Computed values

## orthorhombic Sm2Fe3Zn3Si3 (space group Amm2, orthorhombic)
PBE results
volume of the unit cell (Z = 2): 370.5 Å³

## Mo3W2Al (space group P4/mmm)
r²SCAN+SOC results
unit-cell volume (Z = 1): 93.59 Å³

## trigonal Ba2SeH2 (space group P-3m1, trigonal)
r2SCAN results
unit-cell volume: 137.4 Å³
number of atoms in the cell: 5

## orthorhombic LiNiHfO4 (space group Cmcm, orthorhombic)
PBE+U results
cell volume (28 atoms): 315.8 Å³
volume per atom: 11.28 Å³

## hexagonal Ba2Al3Si (space group P-6m2, hexagonal)
PET-OMAD-S (machine-learned potential) results
unit cell volume (6 atoms): 171.2 Å³

## hexagonal MoSeTe (space group P6_3mc, hexagonal)
PET-OMat-S+D3(BJ) (machine-learned potential) results
conventional cell volume (6 atoms): 130.7 Å³

## AgC6 (space group P6/mmm)
GFN1-xTB (tight binding) results
unit cell volume (Z = 1): 93.22 Å³

## trigonal Ga3Sc2AlPN5 (space group P3, trigonal)
PBEsol results
unit cell volume: 159.0 Å³
number of atoms in the cell: 12

## cubic Sr3SnS (space group Pm-3m, cubic)
PBEsol+SOC results
unit cell volume (5 atoms): 174.2 Å³

## hexagonal TaNb2N3 (space group P-62m, hexagonal)
PBE results
volume of the conventional unit cell (12 atoms): 128.7 Å³
volume per atom: 10.72 Å³

## cubic Na3CaYSe4 (space group P-43m, cubic)
PET-OMat-S (machine-learned potential) results
unit-cell volume: 282.7 Å³
number of atoms in the cell: 9

## monoclinic V3O4F (space group Cc, monoclinic)
r²SCAN+U results
unit cell volume (Z = 4): 342.4 Å³
volume per atom: 10.70 Å³

## tetragonal Ca5Ni2Sb (space group I4/mcm, tetragonal)
r2SCAN results
cell volume (32 atoms): 864.6 Å³

## ScBeSi (space group P4/nmm)
r2SCAN results
cell volume V (Z = 2): 88.38 Å³

## orthorhombic Cs3PO4 (space group Pmmn, orthorhombic)
PBE results
cell volume (16 atoms): 368.3 Å³

## orthorhombic LaRh2Al10 (space group Cmcm, orthorhombic)
r2SCAN results
volume of the conventional unit cell (Z = 4): 857.5 Å³
volume per atom: 16.49 Å³

## Mg5In2Ga5 (space group C2/m)
r2SCAN results
unit cell volume: 482.2 Å³
number of formula units Z: 2
volume per atom: 20.09 Å³

## tetragonal In3BP4 (space group P-4m2, tetragonal)
MS0 results
unit cell volume (Z = 1): 174.4 Å³

## hexagonal HfNbN2 (space group P-6m2, hexagonal)
rSCAN results
conventional cell volume (4 atoms): 44.60 Å³
volume per atom: 11.15 Å³

## Mg3La3Pt2Pd (space group P-62m)
MS1 results
cell volume: 210.2 Å³
number of atoms in the cell: 9

## rhombohedral Li2MnWO6 (space group R3, rhombohedral)
r²SCAN+U results
cell volume (hexagonal axes, 30 atoms): 283.5 Å³

## orthorhombic In2GaAl3P6 (space group C222, orthorhombic)
PBEsol results
cell volume V (24 atoms): 525.5 Å³

## Nb3Mo3Si2 (space group R32)
PET-MAD-S 1.6 (machine-learned potential) results
conventional cell volume (hexagonal axes): 372.3 Å³
number of formula units Z: 3

## rhombohedral ZnGeTe2 (space group R3m, rhombohedral)
rev-vdW-DF2 results
volume of the conventional unit cell (hexagonal axes): 348.5 Å³
number of formula units Z: 3